Computed values

1. orthorhombic francium terbium zinc selenide FrTbZnSe3 (space group No. 63): r2SCAN+rVV10 shortest Zn–Se bond length 2.43 Å, shortest Tb–Se bond length 2.86 Å, shortest Fr–Se bond length 3.67 Å
2. hexagonal NaAcSbH (space group No. 187), uniaxial [0001] strain of +1%: SevenNet-l3i5+D3(BJ) (machine-learned potential) lowest optical phonon frequency at Γ (imaginary shown as negative) 21.54 cm-1
3. half-Heusler LiZnAs (space group No. 216): r2SCAN shifted to the HSE06 gap refractive index in the long-wavelength limit 3.10, high-frequency dielectric constant 9.59, refractive index n (λ = 589 nm) 3.55, energy at which direct absorption first reaches 1 per micrometre 1.64 eV, calculated absorption onset relative to the band gap 0.04 eV, energy at which direct absorption first reaches 10 per micrometre 2.54 eV
4. triclinic C16H20CaO12P2 (space group No. 2): r2SCAN+rVV10 shear modulus G 10.2 GPa, Young's modulus 26.4 GPa, Poisson's ratio ν 0.29, ρ 1.73 g/cm3, incompressibility K 17.3 GPa, universal elastic anisotropy index 2.2
5. orthorhombic barium strontium cadmium telluride Ba2SrCdTe4 (space group No. 74), ordered Imma structure with 62% unlike-atom pairs: PET-OMat-S (machine-learned potential) E_form -1.3 eV/atom
6. cubic Co7Ga intermetallic (space group No. 225), Pb(Ga) defect, 1 out of 4: LDA DOS within ~0.4 eV of E_F 1.544 states/eV per atom, spin polarization near E_F -52.60 %, total spin moment per cell 38.71 μ_B, maximum local spin moment 1.494 μ_B
7. orthorhombic Y11Pd4Al9 intermetallic (space group No. 65): r2SCAN product of resistivity and electron mean free path along the least favourable axis 68.3 ×10⁻¹⁶ Ω m²
8. orthorhombic barium aluminum oxide Ba3AlO4 (space group No. 62): r2SCAN average phonon frequency ⟨ω⟩ 271 cm-1, Debye temp. (from avg. phonon frequency) 520 K, largest gap in the phonon spectrum 216 cm-1, phonon zero-point energy E_ZP 50.4 meV/atom, specific heat at constant volume at 298 K 0.331 kJ/(kg K)
9. triclinic C22H12F8N6NiO2 (space group No. 2): r2SCAN+rVV10 electron density-of-states effective mass 12 m0, N_c at 300 K 9.9e+20 per cm³, gap to the next-higher conduction band 0.07 eV, m_h 9.5 m0, m_dh* 9.9 m0, N_V (300 K) 7.8e+20 per cm³
10. Sr2Bi2O2S3 (space group C2/m), electrons: r2SCAN with spin–orbit coupling thermoelectric power at 900 K and a carrier density of 1e+18 cm⁻³ -680 μV/K, thermoelectric power at 900 K and a carrier density of 1e+19 cm⁻³ -485 μV/K, thermoelectric power at 900 K and a carrier density of 1e+20 cm⁻³ -288 μV/K, thermoelectric power at 900 K and a carrier density of 1e+21 cm⁻³ -100 μV/K
11. kesterite Cu2ZnGeS4 (space group No. 82), for T = 600 K: r2SCAN phonon thermal conductivity 3.7 W m⁻¹ K⁻¹, isotope-pure lattice thermal conductivity (LTC) 3.7 W m⁻¹ K⁻¹, phonon thermal conductivity κ_ph in grains of size 100 nm 2.2 W m⁻¹ K⁻¹, phonon thermal diffusivity D_ph 1.7 mm²/s, ρc_v 2.18 MJ/(m³ K), anharmonic phonon linewidth as a percentage of phonon frequency (weighted by heat capacity) 6.6
12. rhombohedral potassium lithium bismuth oxide KLi6BiO6 (space group No. 166), conduction-band electrons: HSE06 with spin–orbit coupling thermoelectric power at 300 K and a carrier density of 1e+18 cm⁻³ -411 μV/K, thermoelectric power at 300 K and a carrier density of 1e+19 cm⁻³ -220 μV/K, thermoelectric power at 300 K and a carrier density of 1e+20 cm⁻³ -73 μV/K